Calculated properties

LuTa7O19 (P-6c2)
functional: r²SCAN
highest polar LO phonon frequency: 991 cm-1

TiGeO4 (P21/c)
functional: r²SCAN
highest polar LO phonon frequency: 802 cm-1

BNa2O5U (Cmcm)
functional: r2SCAN+U and HSE06
highest polar LO phonon frequency: 1440 cm-1

CuKSe3U (Cmcm)
functional: r2SCAN+rVV10 and HSE06
highest polar LO phonon frequency: 224 cm-1

Mn2O14P4Si (C2/c)
functional: r2SCAN+U and HSE06
highest polar LO phonon frequency: 1318 cm-1

Ba4O15Sn5Sr (P4/mmm)
functional: r²SCAN
highest polar LO phonon frequency: 796 cm-1

P3RhSi3 (P21)
functional: r²SCAN
highest polar LO phonon frequency: 523 cm-1

V3MoO6 (R3)
functional: PBEsol+U
highest polar LO phonon frequency: 663 cm-1

GeHg2P4Si (I-4)
functional: r²SCAN
highest polar LO phonon frequency: 472 cm-1

B3Ca5FO9 (Cm)
functional: r²SCAN
highest polar LO phonon frequency: 1373 cm-1

Cu3S2Te2V (Cmm2)
functional: r²SCAN
highest polar LO phonon frequency: 439 cm-1

C2PdRb2 (P-3m1)
functional: r²SCAN
highest polar LO phonon frequency: 510 cm-1

Mo2S6W (P-6m2)
functional: r2SCAN and r2SCAN+rVV10
highest polar LO phonon frequency: 472 cm-1

AsBaInO (Pmc21)
functional: r2SCAN and r2SCAN+rVV10
highest polar LO phonon frequency: 517 cm-1

AgInS4Sn (Imma)
functional: r²SCAN
highest polar LO phonon frequency: 351 cm-1

NaHF2 (Pnnm)
functional: r²SCAN
highest polar LO phonon frequency: 1966 cm-1

nowackiite (As4Cu6S12Zn3)
functional: r²SCAN
highest polar LO phonon frequency: 382 cm-1

Ga2SSe2 (Cc)
functional: r²SCAN
highest polar LO phonon frequency: 349 cm-1

CuDy2RbSe4 (Cmcm)
functional: r2SCAN and r2SCAN+rVV10
highest polar LO phonon frequency: 217 cm-1

AlCdSbTe (R3m)
functional: r2SCAN and r2SCAN+rVV10
highest polar LO phonon frequency: 321 cm-1

CaO6PtTe (P312)
functional: r²SCAN
highest polar LO phonon frequency: 692 cm-1

C6H6AgClO4 (Cmcm)
functional: r2SCAN and r2SCAN+rVV10
highest polar LO phonon frequency: 3198 cm-1

beta-B4Gd2O9
functional: r2SCAN and HSE06
highest polar LO phonon frequency: 1430 cm-1

HoTe2Tl (R-3m)
functional: r2SCAN and r2SCAN+rVV10
highest polar LO phonon frequency: 161 cm-1

Al2As2Sr (R-3m)
functional: r2SCAN and r2SCAN+rVV10
highest polar LO phonon frequency: 322 cm-1

BaCoO6Te (C2)
functional: r2SCAN+U and HSE06
highest polar LO phonon frequency: 720 cm-1

Ge2N2O (Cmc21)
functional: r²SCAN
highest polar LO phonon frequency: 961 cm-1

BaO8V3 (P-1)
functional: r2SCAN+U and HSE06
highest polar LO phonon frequency: 966 cm-1

Mn2O7PV (Cm)
functional: r2SCAN+U and HSE06
highest polar LO phonon frequency: 1131 cm-1

Ba4O3 (P-43m)
functional: r2SCAN and r2SCAN+rVV10
highest polar LO phonon frequency: 351 cm-1

CaF6Hf (Fm-3m)
functional: r²SCAN
highest polar LO phonon frequency: 600 cm-1

Hf3O12Sc4 (P-1)
functional: r²SCAN
highest polar LO phonon frequency: 764 cm-1